DFT results

[DFT-HSE06] hexagonal germanium dioxide, fluorine–yttrium complex (FO–YGe): net spin moment (charge +1) = 1 μB, net spin moment (charge 0) = 0 μB, net spin moment (charge -2) = 0 μB
[DFT-HSE06] monoclinic HfO2 (P21/c), Zr on Hf's site next to interstitial O: net spin moment (charge +2) = 0 μB, net spin moment (charge 0) = 0 μB, net spin moment (charge -2) = 0 μB
[DFT-HSE06] 4H-silicon carbide, oxygen–vacancy complex (OC–VSi): net spin moment (charge +1) = 1 μB, net spin moment (charge 0) = 2 μB, net spin moment (charge -1) = 1 μB, net spin moment (charge -2) = 0 μB